Computed values

crystal & symmetry & system & method & remark & minimum site-exchange energy of two unlike atoms [eV] \\
\hline
Ag2CdSnSeS3 & Cm, monoclinic & - & HSE06 & - & 0.22 \\
Y7Rh3 & P63mc, hexagonal & - & r2SCAN & another defect is cheaper & 2.54 \\
MgBe2Te3 & Cc, monoclinic & - & r2SCAN+rVV10 & - & 0.04 \\
FeSi-type OsSi & P213, cubic & elements: metals & r2SCAN & - & 1.91 \\
HgSbP & P3m1, trigonal & - & r2SCAN+rVV10 & - & 0.51 \\
K2Cu2ThS4 & C2/m, monoclinic & elements: metals & HSE06 & - & 2.42 \\
RbCuHfS3 & Cmcm, orthorhombic & elements: metals & r2SCAN & - & 2.21 \\
Ac2PtSn6 & Cmmm, orthorhombic & elements: metals & r2SCAN & another defect is cheaper & 1.70 \\
RbCdAs & P4/nmm & elements: metals & r2SCAN+rVV10 & - & 3.32 \\
Heusler Co2FeGe & Fm-3m, cubic & - & r2SCAN+rVV10 & - & 0.86 \\
Heusler Cu2MnIn & - & - & r2SCAN & - & 0.67 \\